Simulation summary

crystal  space group  theory  result
Y$_{2}$Si$_{3}$O$_{9}$  P6$_{3}$/mcm, hexagonal  DFT (r2SCAN)  conventional cell volume (28 atoms) 373.0 Å³
Ti$_{4}$Al$_{3}$  I4/mmm, tetragonal  r2SCAN+rVV10  unit cell volume 227.8 Å³; number of formula units Z 2; volume per atom 16.27 Å³
Na$_{5}$LiO$_{6}$  R32, rhombohedral  MACE-MPA-0 (machine-learned potential)  unit cell volume (hexagonal axes, Z = 3) 476.5 Å³; volume per atom 13.24 Å³
Li$_{2}$BiSbS$_{4}$  Pmma, orthorhombic  r2SCAN+rVV10  volume of the conventional unit cell (16 atoms) 328.7 Å³
TiMnRuSb  F$\bar{4}$3m, cubic  DFT (r2SCAN)  unit cell volume 231.8 Å³; number of formula units Z 4
PrSi  Pnma  DFT (r2SCAN)  unit-cell volume 198.5 Å³; number of formula units Z 4
Sc3Cu2ZnN  Fd-3m  DFT (PBEsol)  cell volume (Z = 16) 1613 Å³
ZrAuAl  P$\bar{6}$m2, hexagonal  DFT (PBEsol)  unit-cell volume 54.23 Å³; number of atoms in the cell 3
BaCaTi2O6  Cm  DFT (r2SCAN)  cell volume 245.0 Å³; number of formula units Z 2; volume per atom 12.25 Å³
strontium hafnium sulfide  Cmcm, orthorhombic  DFT (r2SCAN)  unit cell volume (Z = 8) 938.3 Å³; volume per atom 23.46 Å³
LiHgCl$_{3}$  Cmc2$_{1}$, orthorhombic  r2SCAN+rVV10  unit cell volume (Z = 4) 471.4 Å³; volume per atom 23.57 Å³
Ra2LaBiO6  C2/m  PET-MAD-S 1.6 (machine-learned potential)  unit cell volume 353.2 Å³; number of formula units Z 2; volume per atom 17.66 Å³
TiTaNi  Fddd  DFT (r2SCAN)  unit-cell volume (Z = 16) 722.9 Å³; volume per atom 15.06 Å³
Ag2ZnGeS3Se  Cm  hybrid DFT (HSE06)  cell volume V 360.7 Å³; number of formula units Z 2; volume per atom 22.54 Å³
CaGaNO  Pca2$_{1}$, orthorhombic  DFT (PBEsol)  unit cell volume (16 atoms) 222.1 Å³; volume per atom 13.88 Å³
RbKZnPb  P2$_{1}$/m, monoclinic  r2SCAN+rVV10  unit cell volume (Z = 2) 297.4 Å³